When Ag₂AuPt (R3̄m) is calculated with DFT-r2SCAN, the energy above the hull (EAH) is 14 meV/atom, the cohesion energy is 3.78 eV atom⁻¹, the D(EF) is 0.33 per eV per atom, the bare electronic specific heat coefficient γ is 3.12 mJ/(mol K²), the D_calc is 15.17 g/cm³ and the formation energy E_f calculated with spin–orbit coupling (SOC) is -0.059 eV atom⁻¹.
We ran PBEsol+DMFT on Co₇Rh (I4/mmm) and found that its Sommerfeld constant is 380.40 mJ/(mol K²).
When HfAgIn2 (P4/mmm) is calculated with DFT-r2SCAN, the energy above the hull (EAH) is 12 meV/atom, the cohesion energy is 3.69 eV atom⁻¹, the D(EF) is 0.32 per eV per atom, the bare electronic specific heat coefficient γ is 3.04 mJ/(mol K²), the D_calc is 10.48 g/cm³ and the formation energy E_f calculated with spin–orbit coupling (SOC) is -0.179 eV atom⁻¹.
We ran PBEsol+DMFT on AgCo₃Rh (R3m) and found that its Sommerfeld constant is 90.40 mJ/(mol K²).